Computed values

[r2SCAN+U] Li2YUF8 (I-4): 2p orbital population per F atom (occupied states) = 5.6, normalized first moment of the occupied F 2p projected density of states about the VBM = -6.96 eV
[r2SCAN] MoV2Nb3 (Cmmm, orthorhombic): 4d orbital population per Nb atom (occupied states) = 4.3, centroid of the occupied Nb 4d PDOS (EF = 0) = -1.98 eV, 3d orbital population per V atom (occupied states) = 3.8, centroid of the occupied V 3d PDOS (EF = 0) = -1.44 eV, 4d orbital population per Mo atom (occupied states) = 5.3, centroid of the occupied Mo 4d PDOS (EF = 0) = -2.06 eV
[r2SCAN+U] VNa2OF4 (C2/c, monoclinic): 3d orbital population per V atom (occupied states) = 2.9, normalized first moment of the occupied V 3d projected density of states about the VBM = -3.39 eV, 2p orbital population per O atom (occupied states) = 4.6, normalized first moment of the occupied O 2p projected density of states about the VBM = -3.20 eV, 2p orbital population per F atom (occupied states) = 5.7, normalized first moment of the occupied F 2p projected density of states about the VBM = -4.48 eV
[r2SCAN] TaNb6Mo5 (Cmmm): 5d orbital population per Ta atom (occupied states) = 3.9, centroid of the occupied Ta 5d PDOS (EF = 0) = -1.80 eV, 4d orbital population per Nb atom (occupied states) = 4.2, centroid of the occupied Nb 4d PDOS (EF = 0) = -2.00 eV, 4d orbital population per Mo atom (occupied states) = 5.3, centroid of the occupied Mo 4d PDOS (EF = 0) = -1.93 eV
[r2SCAN] Cu4Lu3Ge4 (Immm, orthorhombic): 4s orbital population per Ge atom (occupied states) = 1.3, centroid of the occupied Ge 4s PDOS (EF = 0) = -9.24 eV, 4p orbital population per Ge atom (occupied states) = 3.3, centroid of the occupied Ge 4p PDOS (EF = 0) = -3.26 eV
[r2SCAN] Pt6Ni5 (P2/m, monoclinic): 3d orbital population per Ni atom (occupied states) = 8.7, centroid of the occupied Ni 3d PDOS (EF = 0) = -2.11 eV, 5d orbital population per Pt atom (occupied states) = 9.0, centroid of the occupied Pt 5d PDOS (EF = 0) = -3.48 eV
[r2SCAN+rVV10] C2H8AsNO3 (P21): 4p orbital population per As atom (occupied states) = 1.8, normalized first moment of the occupied As 4p projected density of states about the VBM = -3.52 eV, 2p orbital population per O atom (occupied states) = 4.9, normalized first moment of the occupied O 2p projected density of states about the VBM = -3.19 eV, 2p orbital population per N atom (occupied states) = 4.0, normalized first moment of the occupied N 2p projected density of states about the VBM = -7.26 eV
[r2SCAN+U] W3NpTl2O12 (R-3m, rhombohedral): 5f orbital population per Np atom (occupied states) = 3.7, normalized first moment of the occupied Np 5f projected density of states about the VBM = -0.69 eV, 5d orbital population per W atom (occupied states) = 2.9, normalized first moment of the occupied W 5d projected density of states about the VBM = -5.25 eV, 2p orbital population per O atom (occupied states) = 4.8, normalized first moment of the occupied O 2p projected density of states about the VBM = -3.38 eV
[r2SCAN] Zn7Au5 (C2/m, monoclinic): 5d orbital population per Au atom (occupied states) = 9.8, centroid of the occupied Au 5d PDOS (EF = 0) = -5.15 eV, 3d orbital population per Zn atom (occupied states) = 10, centroid of the occupied Zn 3d PDOS (EF = 0) = -7.73 eV
[r2SCAN] MnWB (Pmma, orthorhombic): 5d orbital population per W atom (occupied states) = 4.9, centroid of the occupied W 5d PDOS (EF = 0) = -3.64 eV, 3d orbital population per Mn atom (occupied states) = 5.8, centroid of the occupied Mn 3d PDOS (EF = 0) = -2.47 eV, 2p orbital population per B atom (occupied states) = 2.7, centroid of the occupied B 2p PDOS (EF = 0) = -4.74 eV
[r2SCAN] Pt12AgIn3 (P4/mmm): 5d orbital population per Pt atom (occupied states) = 9.0, centroid of the occupied Pt 5d PDOS (EF = 0) = -3.12 eV, 4d orbital population per Ag atom (occupied states) = 9.8, centroid of the occupied Ag 4d PDOS (EF = 0) = -4.46 eV, 5s orbital population per In atom (occupied states) = 1.1, centroid of the occupied In 5s PDOS (EF = 0) = -6.67 eV
[r2SCAN] Pd3BaAsP (Cmcm, orthorhombic): 5p orbital population per Ba atom (occupied states) = 6.0, centroid of the occupied Ba 5p PDOS (EF = 0) = -13.93 eV, 4d orbital population per Pd atom (occupied states) = 9.2, centroid of the occupied Pd 4d PDOS (EF = 0) = -3.52 eV, 4s orbital population per As atom (occupied states) = 1.7, centroid of the occupied As 4s PDOS (EF = 0) = -11.33 eV
[r2SCAN] YTiGe4 (Amm2): 4p orbital population per Ge atom (occupied states) = 2.8, centroid of the occupied Ge 4p PDOS (EF = 0) = -3.33 eV
[r2SCAN] BaIr2Ga2 (Fddd): 4p orbital population per Ga atom (occupied states) = 2.2, centroid of the occupied Ga 4p PDOS (EF = 0) = -2.96 eV
[r2SCAN] USr2O2N2 (I4/mmm, tetragonal): 2p orbital population per N atom (occupied states) = 3.9, normalized first moment of the occupied N 2p projected density of states about the VBM = -2.40 eV
[r2SCAN] Ca3Ag3Ga (C2/m): 4d orbital population per Ag atom (occupied states) = 9.9, centroid of the occupied Ag 4d PDOS (EF = 0) = -5.13 eV, 4s orbital population per Ga atom (occupied states) = 1.6, centroid of the occupied Ga 4s PDOS (EF = 0) = -6.11 eV, 4p orbital population per Ga atom (occupied states) = 3.0, centroid of the occupied Ga 4p PDOS (EF = 0) = -2.06 eV
[r2SCAN] Os2GdLaP2O2 (P4mm, tetragonal): 2p orbital population per O atom (occupied states) = 4.7, centroid of the occupied O 2p PDOS (EF = 0) = -4.03 eV
[r2SCAN] MgAgIn2 (I4/mmm): 4d orbital population per Ag atom (occupied states) = 9.8, centroid of the occupied Ag 4d PDOS (EF = 0) = -5.38 eV, 5s orbital population per In atom (occupied states) = 1.4, centroid of the occupied In 5s PDOS (EF = 0) = -5.21 eV, 5p orbital population per In atom (occupied states) = 2.4, centroid of the occupied In 5p PDOS (EF = 0) = -3.27 eV
[r2SCAN] Nb2SeSBr2 (Imm2): 4d orbital population per Nb atom (occupied states) = 4.0, normalized first moment of the occupied Nb 4d projected density of states about the VBM = -2.81 eV, 4p orbital population per Se atom (occupied states) = 4.2, normalized first moment of the occupied Se 4p projected density of states about the VBM = -3.46 eV, 3p orbital population per S atom (occupied states) = 4.4, normalized first moment of the occupied S 3p projected density of states about the VBM = -3.60 eV
[r2SCAN+rVV10] Ra2GaGeN (P21/m): 4p orbital population per Ge atom (occupied states) = 3.5, normalized first moment of the occupied Ge 4p projected density of states about the VBM = -1.36 eV, 2p orbital population per N atom (occupied states) = 4.5, normalized first moment of the occupied N 2p projected density of states about the VBM = -2.08 eV
[r2SCAN+rVV10] PbCa3Br6Cl2 (C2/m, monoclinic): 6s orbital population per Pb atom (occupied states) = 2.0, normalized first moment of the occupied Pb 6s projected density of states about the VBM = -6.24 eV, 6p orbital population per Pb atom (occupied states) = 1.4, 4p orbital population per Br atom (occupied states) = 5.6, normalized first moment of the occupied Br 4p projected density of states about the VBM = -1.71 eV, 3p orbital population per Cl atom (occupied states) = 5.8
[r2SCAN+rVV10] C10H12N2O5 (P2_1, monoclinic): 2p orbital population per C atom (occupied states) = 2.5, normalized first moment of the occupied C 2p projected density of states about the VBM = -5.25 eV, 1s orbital population per H atom (occupied states) = 0.6, normalized first moment of the occupied H 1s projected density of states about the VBM = -5.25 eV, 2p orbital population per O atom (occupied states) = 4.6, normalized first moment of the occupied O 2p projected density of states about the VBM = -3.46 eV
[r2SCAN] In2AuBa8 (C2/m, monoclinic): 5p orbital population per Ba atom (occupied states) = 6.0, centroid of the occupied Ba 5p PDOS (EF = 0) = -14.50 eV, 5d orbital population per Au atom (occupied states) = 9.8, centroid of the occupied Au 5d PDOS (EF = 0) = -4.33 eV, 5s orbital population per In atom (occupied states) = 1.7, centroid of the occupied In 5s PDOS (EF = 0) = -4.88 eV
[r2SCAN] TcNb2Ba4O12 (R3m, rhombohedral): 5p orbital population per Ba atom (occupied states) = 5.9, normalized first moment of the occupied Ba 5p projected density of states about the VBM = -11.84 eV, 4d orbital population per Nb atom (occupied states) = 2.6, normalized first moment of the occupied Nb 4d projected density of states about the VBM = -4.61 eV, 4d orbital population per Tc atom (occupied states) = 4.4, normalized first moment of the occupied Tc 4d projected density of states about the VBM = -5.73 eV
[r2SCAN] Al3Cu6Sr2 (R-3c, rhombohedral): 3d orbital population per Cu atom (occupied states) = 9.8, centroid of the occupied Cu 3d PDOS (EF = 0) = -3.10 eV, 3p orbital population per Al atom (occupied states) = 2.9, centroid of the occupied Al 3p PDOS (EF = 0) = -2.90 eV
[r2SCAN+U] BaCeCl4 (C2/c): 3p orbital population per Cl atom (occupied states) = 5.6, normalized first moment of the occupied Cl 3p projected density of states about the VBM = -6.10 eV
[r2SCAN] RhNiLa2Ge4 (Amm2, orthorhombic): 5d orbital population per La atom (occupied states) = 2.2, centroid of the occupied La 5d PDOS (EF = 0) = -2.60 eV, 4f orbital population per La atom (occupied states) = 0.2, centroid of the occupied La 4f PDOS (EF = 0) = -1.76 eV, 3d orbital population per Ni atom (occupied states) = 8.8, centroid of the occupied Ni 3d PDOS (EF = 0) = -2.13 eV
[r2SCAN] La3Ga3Al8 (Immm): 4p orbital population per Ga atom (occupied states) = 2.0, centroid of the occupied Ga 4p PDOS (EF = 0) = -3.34 eV, 3p orbital population per Al atom (occupied states) = 2.0, centroid of the occupied Al 3p PDOS (EF = 0) = -3.28 eV
[r2SCAN] Pd5MnS (P4/mmm, tetragonal): 3d orbital population per Mn atom (occupied states) = 5.4, centroid of the occupied Mn 3d PDOS (EF = 0) = -2.94 eV, 4d orbital population per Pd atom (occupied states) = 9.3, centroid of the occupied Pd 4d PDOS (EF = 0) = -2.94 eV, 3p orbital population per S atom (occupied states) = 4.3, centroid of the occupied S 3p PDOS (EF = 0) = -6.16 eV
[r2SCAN+rVV10] C8H8N2O4S2 (P-1, triclinic): 2p orbital population per N atom (occupied states) = 3.9, normalized first moment of the occupied N 2p projected density of states about the VBM = -3.29 eV, 3p orbital population per S atom (occupied states) = 1.7, normalized first moment of the occupied S 3p projected density of states about the VBM = -7.02 eV
[r2SCAN] Ga2Zn3Ag8 (C2/m, monoclinic): 4p orbital population per Ga atom (occupied states) = 3.0, centroid of the occupied Ga 4p PDOS (EF = 0) = -3.16 eV
[r2SCAN] La4Cu4O4SeS3 (P4mm): 5d orbital population per La atom (occupied states) = 1.3, normalized first moment of the occupied La 5d projected density of states about the VBM = -3.91 eV, 4f orbital population per La atom (occupied states) = 0.2, normalized first moment of the occupied La 4f projected density of states about the VBM = -2.93 eV, 3d orbital population per Cu atom (occupied states) = 9.8, normalized first moment of the occupied Cu 3d projected density of states about the VBM = -2.08 eV